* GaNiCoTi (space group No. 216): r2SCAN shear elastic modulus 97.7 GPa, modulus of elasticity in tension 248 GPa, Poisson coefficient 0.27, volumetric mass density 7.82 g/cm3, bulk modulus (K) 179 GPa, universal elastic anisotropy index 0.85